First-principles data

Gd2O2Te (gadolinium oxytelluride) in I4/mmm by PBEsol+SOC (remark: other calculations of this phase find no net moment) → magnetic moment 13.91 μB/formula unit
MnCoFe6Ni16 in Cmmm by GGA-PBEsol (remark: another spin order may be lower) → magnetic moment 30.57 μB per formula unit
MnMo7Br16Cl8 in Cm by r2SCAN+U+rVV10 (remark: the magnetic order is undecided) → magnetic moment 1.00 μB/formula unit
BaAuBO3 in Cmcm by r2SCAN meta-GGA → total magnetic moment per formula unit 0.00 μ_B
PbIn26N27 in F-43m by r2SCANh → magnetic moment 0.00 μB per formula unit
GdY2Mg3ZnGa2 in Amm2 by r2SCAN meta-GGA → magnetic moment 0.00 μB/formula unit
Rb7O2Br3 in I4/mmm by r2SCAN+rVV10 → magnetic moment 0.00 μB per formula unit
(O2)Al2F8 in I4_1 by r2SCAN+rVV10 → total magnetic moment 0.00 μB per formula unit
CdGaON in Pca2_1 by r2SCAN+D4 → magnetic moment 0.00 μB per formula unit
BaFe3As3 in P2_1/m by r2SCAN meta-GGA (remark: the magnetic order is undecided) → total magnetic moment 7.72 μB per formula unit
K2U2O7 (potassium diuranate) in P2_1/m by r2SCAN+rVV10 → magnetic moment 0.00 μB per formula unit
Sc2ZrAlC2 in P63/mmc by GGA-PBEsol → total magnetic moment 0.00 μB per formula unit